When the (0001) GaRuCo surface (P6₃/mmc) is calculated with r2SCAN meta-GGA, the work function φ is 4.0 eV.
When the (110) Pt₅Co₄ surface (I4/mmm) (Co-terminated, with 2 Pt beneath) is calculated with r2SCAN meta-GGA, the work function φ is 5.0 eV.
When the (111) surface of PrO (Fm-3m) (ending in half a plane of Pr over O) is calculated with r2SCAN meta-GGA, the work function φ is 3.3 eV.
When the (001) FePSe surface (P2₁/c) (thickness t = 5.3 Å) is calculated with r2SCAN meta-GGA, the work function φ is 5.0 eV.
When the (11-20) Zn₂MgN₂ surface (P-3m1) (thickness t = 5.0 Å) is calculated with DFT (PBEsol), the work function φ is 4.9 eV.
We ran OFR2 on the (010) Ga₃Ag₃Ca surface (P2₁/m) (thickness t = 8.7 Å) and found that its work function φ is 3.8 eV.
We ran r2SCAN meta-GGA on the (10-10) Ni₅P₂ surface (P6₃cm) (terminated by 2 Ni, with NiP₂ beneath) and found that its work function φ is 4.9 eV.
We ran r2SCAN meta-GGA on the (111) AlRhFeTi surface (F-43m) (Ti-terminated, with Rh beneath) and found that its work function φ is 3.3 eV.
When a (100) film of MgPt2In (about 8 Å thick ({110} on the underlying tetragonal axes)) is calculated with optB86b-vdW, the work function φ is 4.4 eV.
When the (110) AuAg₂Ge₂Si₃P₆ surface (I-42m) is calculated with r2SCAN meta-GGA, the work function φ is 5.2 eV.
We ran r2SCAN meta-GGA on the (221) surface of AgWO3 (Pm-3m) and found that its work function φ is 4.4 eV.
We ran r2SCAN meta-GGA on the (10-10) surface of SmAuSn (P63mc) (ending in half a plane of Sm over AuSn) and found that its work function φ is 2.5 eV.
We ran r2SCAN meta-GGA on the (110) CrCsN₂ surface (Fd-3m) and found that its work function φ is 1.6 eV.
We ran HSE06 hybrid DFT on the (100) InAuCa surface (Pnma) (thickness t = 14.6 Å) and found that its work function φ is 2.8 eV.
When the (010) Bi₅InMg₆ surface (P-1) (thickness t = 13.1 Å) is calculated with HSE06 hybrid DFT, the work function φ is 4.1 eV.
When the (10-10) surface of TmIr3B2 (P6/mmm) (ending in B over 2 Ir) is calculated with r2SCAN meta-GGA, the work function φ is 5.3 eV.
We ran r2SCAN meta-GGA on the (001) SnYb surface (P4/mmm) (Sn-terminated, with Yb beneath) and found that its work function φ is 4.9 eV.
When the (111) Cu₂P surface (Fm-3m) is calculated with r2SCAN+rVV10, the work function φ is 5.0 eV.
We ran r2SCAN+rVV10 on the (001) In₆NiRh₅ surface (P2/m) (thickness t = 20.5 Å) and found that its work function φ is 4.7 eV.
We ran r2SCAN meta-GGA on the (101) Th₄NiN₃ surface (Cmcm) (non-spin-polarized) and found that its work function φ is 2.6 eV.
When the (100) surface of UPtGa5 (P4/mmm) (ending in 3 Ga over UPtGa2) is calculated with r2SCAN meta-GGA, the work function φ is 4.5 eV.
When the (11-20) InZnSc surface (P6₃mc) (thickness t = 8.9 Å) is calculated with DFT (PBEsol), the work function φ is 4.4 eV.
When the (110) half-Heusler RhMnSb surface (thickness t = 10.6 Å) is calculated with vdW-DF2, the work function φ is 4.7 eV.
We ran r2SCAN meta-GGA on a (110)-oriented surface of copper thiochromite (CuCr₂S₄) (Fd-3m) (CuCrS₂-terminated, with S beneath) and found that its work function φ is 5.7 eV.
When the (001) GaSr₂ surface (C2/m) is calculated with r2SCAN+rVV10, the work function φ is 2.6 eV.
When the (210) antifluorite diiridium phosphide surface is calculated with r2SCAN meta-GGA, the work function φ is 5.3 eV.
We ran r2SCAN meta-GGA on the (101) marcasite-type ruthenium diarsenide surface and found that its work function φ is 4.8 eV.
When the (010) ordered TiTa₀.₅Nb₁.₅ surface (P-1) (thickness t = 10.7 Å) is calculated with r2SCAN-L, the work function φ is 3.7 eV.
When the (0001) CuNiCo₃Fe₂Te surface (R-3m) is calculated with r2SCAN meta-GGA, the work function φ is 4.3 eV.
We ran r2SCAN meta-GGA on a (121)-oriented surface of thallium nickelate (TlNiO₃) (Pnma) and found that its work function φ is 6.0 eV.
We ran r2SCAN meta-GGA on the (001) CoNbSi surface (Pnma) (Nb-terminated, with Si beneath) and found that its work function φ is 4.0 eV.
When the (12-32) TcZr₈ surface (R-3) is calculated with r2SCAN meta-GGA, the work function φ is 3.3 eV.